Calculated properties

1. KVO₃ (space group Pbcm, #57): r2SCAN E_ST (electron) 0.69 eV, self-trapped electron level depth 1.67 eV, depth of the self-trapped electron level on V 1.67 eV
2. Na₃VO₄ (space group Pnma, #62): r2SCAN E_ST (electron) 0.92 eV, self-trapped electron level depth 2.11 eV, depth of the self-trapped electron level on V 2.11 eV